Formula & Symmetry & Functional & Result \\
\hline
Mo$_2$BP & P6$_3$/mmc & OFR2 & cell volume V 102.3 Å³; number of formula units Z 2 \\
HgCdSeTe & R3m & DFT (PBEsol) & cell volume V (hexagonal axes) 378.3 Å³; number of formula units Z 3 \\